Computed values

With r2SCAN meta-GGA, we obtain for LaFeAl<sub>4</sub> (space group Pmma, #51) a total magnetic moment per formula unit of 0.00 μB.

With DFT-LDA, we obtain for SrCaCr2Bi4 (space group P4mm) (remark: not the ground state) a total magnetic moment per formula unit of 5.12 μB.

With r2SCAN meta-GGA, we obtain for LuFe<sub>2</sub>Ge<sub>2</sub> (space group I4/mmm, #139) a total magnetic moment per formula unit of 5.2 μB.

With r2SCAN meta-GGA, we obtain for Cu<sub>12</sub>RuO<sub>4</sub>(PO<sub>4</sub>)<sub>3</sub> (space group Cm, #8) (remark: the magnetic order is undecided) a total magnetic moment per formula unit of 1.00 μB.

With r2SCAN+rVV10, we obtain for Li<sub>2</sub>CaSiO<sub>4</sub> (space group I-42m, #121) a total magnetic moment per formula unit of 0.00 μB.

With r2SCAN meta-GGA, we obtain for CaInF<sub>6</sub> (space group Fm-3m, #225) a total magnetic moment per formula unit of 1.00 μB.

With r2SCANh, we obtain for Na<sub>5</sub>InO<sub>4</sub> (space group Pmmn, #59) a total magnetic moment per formula unit of 0.00 μB.

Calculations on Sc<sub>3</sub>HO<sub>2</sub>S<sub>2</sub> (space group P3m1, #156) with r2SCAN+rVV10 yield a total magnetic moment per formula unit of 0.00 μB.

Calculations on MgZn<sub>2</sub>O<sub>3</sub> (space group Cmc2<sub>1</sub>, #36) with HSE06+D3 yield a total magnetic moment per formula unit of 0.00 μB.

Calculations on CoPt<sub>2</sub>Cu<sub>3</sub> (space group Cmcm, #63) with r2SCAN meta-GGA (remark: another spin order may be lower) yield a total magnetic moment per formula unit of 2.22 μB.

Calculations on Pb4ZrTiO12 (space group P21/c) with r2SCAN+rVV10 yield a total magnetic moment per formula unit of 0.00 μB.

Calculations on Cu<sub>2</sub>MnTe<sub>2</sub> (space group P2/c, #13) with r2SCAN+rVV10 yield a total magnetic moment per formula unit of 0.00 μB.